First-principles data

When ZrNbTe4 (C2/m) is calculated with r2SCAN+rVV10, the reflectance (450 nm) is 30 %, the reflectance (550 nm) is 32 %, the reflectance (633 nm) is 36 % and the reflectance (650 nm) is 37 %.